First-principles data

Al12Rh4Eu3 (P63/mmc) by r²SCAN -> log moment slope with log volume 0.01, hydrostatic bulk modulus 113 GPa